Simulation summary

TaPtCu$_{4}$ (F-43m)
functional: PET-OMat-S (machine-learned potential)
cell volume: 313.9 Å³
number of atoms in the cell: 24
volume per atom: 13.08 Å³

Pr$_{2}$Zr$_{2}$O$_{5}$S$_{2}$ (I4/mmm)
functional: MACE-MPA-0 (machine-learned potential)
cell volume (Z = 2): 399.4 Å³

Cd$_{3}$SeTe$_{2}$ (C2/c)
functional: r2SCAN
cell volume: 641.7 Å³
number of atoms in the cell: 24

Sr$_{3}$AgPd$_{2}$Zn$_{3}$Ga$_{3}$ (Cm)
functional: HSE06
cell volume: 569.2 Å³
number of atoms in the cell: 24

Bi$_{16}$Sc$_{15}$SbO$_{48}$ (R3)
functional: r2SCANh
cell volume (hexagonal axes): 3324 Å³
number of atoms in the cell: 240

hcp Gd
functional: PET-OMat-S (machine-learned potential)
cell volume: 65.37 Å³
number of atoms in the cell: 2

Na$_{2}$S (Pmm2)
functional: r2SCAN
cell volume (18 atoms): 430.6 Å³
volume per atom: 23.92 Å³

Na2NiTe2 (C2/m)
functional: r2SCAN+rVV10
cell volume: 263.0 Å³
number of formula units Z: 2
volume per atom: 26.30 Å³

Cd$_{3}$Be$_{2}$STe$_{4}$ (Cm)
functional: HSE06
cell volume: 550.2 Å³
number of atoms in the cell: 20
volume per atom: 27.51 Å³

HfN (P6$_{3}$/mmc)
functional: r2SCAN
cell volume: 46.44 Å³
number of atoms in the cell: 4
volume per atom: 11.61 Å³

Cs2TiF6 (P-3m1)
functional: WC
cell volume: 161.8 Å³
number of formula units Z: 1

Ti$_{2}$Pd$_{3}$Au$_{4}$ (C2/m)
functional: PET-MAD-S 1.6 (machine-learned potential)
cell volume: 287.9 Å³
number of atoms in the cell: 18
volume per atom: 15.99 Å³

Fe$_{2}$Co$_{3}$Pt$_{3}$ (R-3m)
functional: EAM (force field)
cell volume (hexagonal axes, 24 atoms): 285.5 Å³

ordered InP$_{0.5}$Sb$_{0.5}$ (R3m)
functional: PET-OMat-S (machine-learned potential)
cell volume (hexagonal axes, 12 atoms): 376.4 Å³
volume per atom: 31.37 Å³

NaInSe2 (R-3m)
functional: r2SCAN+rVV10
cell volume (hexagonal axes, Z = 3): 283.9 Å³

La2TiCrO7 (Cmc21)
functional: PBE+U
cell volume (44 atoms): 556.2 Å³